crystal  space group  method  CV at 50 K [J/(mol K)]  CV at 100 K [J/(mol K)]  CV at 200 K [J/(mol K)]  CV at 298 K [J/(mol K)]  CV at 600 K [J/(mol K)]  CV at 1000 K [J/(mol K)]
SrCuP  P63/mmc  r²SCAN  21.3  47.4  65.4  70.2  73.5  74.4
Cs2ThBr5Cl  I4mm, no. 107  r2SCAN+rVV10  146.7  191.7  214.2  219.6  223.2  224.1